DFT results

formula, symmetry, system, theory, remark, result
Rb3IrO2, Pnnm, -, r²SCAN+rVV10, -, distance to the convex hull 75 meV/atom; cohesive energy (E_coh) 3.64 eV per atom; ρ_calc 5.38 g/cm3; ΔE_f with SOC -0.998 eV per atom
C15H12Br2O3, P-1, -, r²SCAN+rVV10, -, C 2p electron count per atom (filled states) 2.7; centroid of the occupied C 2p PDOS (E_VBM = 0) -5.03 eV; H 1s electron count per atom (filled states) 0.7; centroid of the occupied H 1s PDOS (E_VBM = 0) -5.56 eV; O 2p electron count per atom (filled states) 4.3; centroid of the occupied O 2p PDOS (E_VBM = 0) -4.10 eV
Zr8ZnO9, R3, long dopant–dopant distance, DFT (PBEsol), "doubtful: the cell, or its vacuum, may be too small for this result", defect pairing energy (negative when pairing is favourable) 0.558 eV
Rb2TeBr6, I4/m, "(101) surface, 18.6 Å film", r2SCAN meta-GGA, -, surface energy 0.07 J m⁻²
lanthanum oxyorthosilicate (La2SiO5), C2/c, -, r2SCAN meta-GGA, -, root mean square displacement (RMSD) of La along the crystallographic a axis at 298 K 0.086 Å; rms displacement u_rms of La along [010] at T = 298 K 0.085 Å; rms thermal displacement of La atoms parallel to c at 298 K 0.076 Å; root mean square displacement (RMSD) of Si along the crystallographic a axis at 298 K 0.074 Å; rms displacement u_rms of Si along [010] at T = 298 K 0.074 Å; rms thermal displacement of Si atoms parallel to c at 298 K 0.078 Å
TiWO4, P2/m, -, r²SCAN+U, -, mean Bader atomic volume of titanium 6.9 Å^3; mean Bader atomic volume of tungsten 10.8 Å^3; mean Bader atomic volume of oxygen 12.2 Å^3
LuCo4B4, P4_2/nmc, -, r2SCAN meta-GGA, -, "largest spin magnetic moment in an atom-centered sphere 0.61 μB; altermagnetic stabilisation energy, min E_other − min E_AM -28 meV per magnetic atom"
yttrium thiophosphate (YPS4), P-1, -, r²SCAN+rVV10, -, root mean square displacement (RMSD) of Y along the crystallographic a axis at 298 K 0.105 Å; rms displacement u_rms of Y along [010] at T = 298 K 0.120 Å; rms thermal displacement of Y atoms parallel to c at 298 K 0.142 Å; root mean square displacement (RMSD) of P along the crystallographic a axis at 298 K 0.106 Å; rms displacement u_rms of P along [010] at T = 298 K 0.105 Å; rms thermal displacement of P atoms parallel to c at 298 K 0.129 Å
Zr3NiIr2In2Al, Amm2, -, r2SCAN meta-GGA, -, Im ε_inter at ħω = 3 eV 16; Im ε_inter at ħω = 5 eV 11
Rb3ZnNi2F9, P-3m1, -, r²SCAN+U, -, bulk modulus B_0 85 GPa
DyAsSe, Pnma, absolute temperature 600 K, r2SCAN meta-GGA, -, force from third-order IFCs as % of that from second-order IFCs at classical thermal displacements 24; percentage contribution of four-phonon processes to the scattering of heat-carrying phonons 14; percentage contribution of tunneling to thermal conductivity 6
Ba3Ta4O12, Im-3m, -, r2SCAN meta-GGA, -, "dν/dP of the highest-wavenumber mode 7.9 cm-1/GPa; mode gamma of the highest-energy phonon 2.19; lowest mode Grüneisen parameter γ_i, excluding modes below 50 cm-1 -1.19; bulk modulus of elasticity 203 GPa"
LaNi2Si, P6_3/mmc, -, r2SCAN meta-GGA, -, La 5d electron count per atom (filled states) 2.2; occupied La 5d band center relative to the Fermi level -2.47 eV; La 4f electron count per atom (filled states) 0.2; occupied La 4f band center relative to the Fermi level -1.80 eV; Ni 3d electron count per atom (filled states) 8.9; occupied Ni 3d band center relative to the Fermi level -2.12 eV
Mn2IrO4(O2), Pm, -, r²SCAN+U, -, formation energy -1.09 eV per atom
RbMg4Sb3, P4/mmm, -, r²SCAN+rVV10, -, distance to the convex hull 0.0 meV/atom; cohesive energy (E_coh) 2.67 eV per atom; ρ_calc 3.70 g/cm3; ΔE_f with SOC -0.604 eV per atom
MgPtF6, R-3, free carriers (electrons), HSE06+SOC, -, thermoelectric power (TEP) at 900 K with doping of 1e+18 per cubic centimetre -854 μV/K; thermoelectric power (TEP) at 900 K with doping of 1e+19 per cubic centimetre -655 μV/K; thermoelectric power (TEP) at 900 K with doping of 1e+20 per cubic centimetre -457 μV/K; thermoelectric power (TEP) at 900 K with doping of 1e+21 per cubic centimetre -258 μV/K
Na2HoPuTe4, P2/m, -, r²SCAN+rVV10, 4f levels left out, distance to the convex hull 1 meV/atom; ρ_calc 6.35 g/cm3; total magnetic moment without the 4f contribution 0.00 μB per formula unit
AgNiSnS4, Imma, -, r2SCAN meta-GGA, -, elastic constant C11 109 GPa; elastic constant C12 45.1 GPa; elastic constant C13 62.7 GPa; elastic constant C22 138 GPa; elastic constant C23 78.1 GPa; elastic constant C33 103 GPa
garnet-type Cd3Sc2Ge3O12, -, -, r²SCAN shifted to the HSE06 gap, -, photon energy at which the direct absorption coefficient reaches 10 μm⁻¹ 5.21 eV; α_dir(589 nm) 0.00 per μm; ideal solar cell efficiency for a 0.5 μm thick absorber with direct absorption only 0.0 %
α-PbO2-type germanium dioxide, -, point defect Al_Ge, r²SCAN with HSE06 band edges, further charges may be stable, trap level E_t − E_v (−/0) 1.25 eV; trap depth E_c − E_t (−/0) 2.73 eV
Au2Al, Cmc2_1, "neutral point defect V_Au (10-fold site), periodic cell with 36 atoms", optPBE-vdW, -, DOS near E_F (about ±0.4 eV) 0.302 states/eV per atom
CaFe2O4-type strontium scandate(001), -, "terminated by O over SrO, from the bulk band edges", r2SCAN meta-GGA, -, surface ionization potential 5.66 eV
MnH2CPO6, C2/m, "neutral O vacancy, site 8j at 0.21 0.39 0.49, O-rich", r²SCAN+U, -, E_form 3.49 eV
KPuGeO5, C2/c, -, r²SCAN+U, -, avg. Bader charge (K) 0.86 e; avg. Bader charge (Pu) 2.71 e; avg. Bader charge (Ge) 2.46 e; avg. Bader charge (O) -1.21 e
TbB4, P4/mbm, -, r2SCAN meta-GGA, -, nearest-neighbour spacing d(B–B) 1.64 Å; minimum Tb–B interatomic distance 2.73 Å
Sr3Ca2Ag4, C2/m, -, r2SCAN meta-GGA, -, elastic constant C46 -1.3 GPa
Cmcm HfTe5(010)/Fm-3m PoO2(111) junction, -, -, r²SCAN+rVV10, -, minimum distance across the interface d_min 3.40 Å; potential step due to the interface dipole -0.607 eV
La3Ru2Ge4, C2/m, -, r2SCAN meta-GGA, -, Im ε_inter at ħω = 3 eV 13; Im ε_inter at ħω = 5 eV 9.3
Ru(0001) in contact with X2 oxyorthosilicate-structured Y2SiO5(−111), -, -, r²SCAN+rVV10, -, metal–substrate distance 2.12 Å
AgCrZrS4, Imma, absolute temperature 300 K, r2SCAN meta-GGA, -, lattice thermal conductivity (k_L) 2.3 W/mK; κ_lat without phonon-isotope scattering 2.3 W/mK; lattice thermal conductivity at a grain size of 100 nm 1.6 W/mK; lattice contribution to the thermal diffusivity 1.2 mm²/s; heat capacity at constant volume (C_v) 1.82 MJ/(m³ K); mode-heat-capacity-weighted average anharmonic linewidth as a percentage of frequency 3.2
Ca2ZnO3, Pnma, -, GW (G0W0 from r²SCAN), -, theoretical band gap 4.91 eV
NbCrPd6, P4/mmm, -, r2SCAN meta-GGA, -, intraband plasma frequency 3.01 eV; RMS Fermi velocity 3.69 ×10⁵ m/s; ρ·λ 21.7 ×10⁻¹⁶ Ω m²; smallest principal plasma frequency 2.14 eV; largest principal value of ω_p 3.36 eV; ρ × λ (best axis) 16.7 ×10⁻¹⁶ Ω m²